Computed values

Crystal; Space group; Method; Result
Y₆C₃Te; P2₁/m, No. 11; r²SCAN; "mean Bader charge (Y) 1.47 e; mean Bader charge (C) -2.42 e; mean Bader charge (Te) -1.60 e"
sainfeldite (Ca₅(HAsO₄)₂(AsO₄)₂·4H₂O); -; r²SCAN; "mean Bader charge (Ca) 1.65 e; mean Bader charge (H) 0.63 e; mean Bader charge (As) 2.83 e; mean Bader charge (O) -1.30 e"
TiUTlTe₅; Pmma, No. 51; r2SCAN+rVV10; "mean Bader charge (Tl) 0.59 e; mean Bader charge (U) 1.67 e; mean Bader charge (Ti) 1.41 e; mean Bader charge (Te) -0.73 e"
In₂Ba₅Ge; I4/mcm, No. 140; r²SCAN; "mean Bader charge (Ba) 1.02 e; mean Bader charge (In) -1.44 e; mean Bader charge (Ge) -2.24 e"
Al₃Cr₄; I4/mmm, No. 139; r²SCAN; "mean Bader charge (Cr) -0.26 e; mean Bader charge (Al) 0.35 e"
FeCrB₂; Amm2, No. 38; r²SCAN; "mean Bader charge (Cr) 0.92 e; mean Bader charge (Fe) 0.46 e; mean Bader charge (B) -0.69 e"
SnMgNd; I4/mmm, No. 139; r²SCAN; "mean Bader charge (Nd) 1.31 e; mean Bader charge (Mg) 1.06 e; mean Bader charge (Sn) -2.37 e"
Mg2Pt5In; Pbam; r²SCAN; "mean Bader charge (Mg) 1.65 e; mean Bader charge (Pt) -0.81 e; mean Bader charge (In) 0.75 e"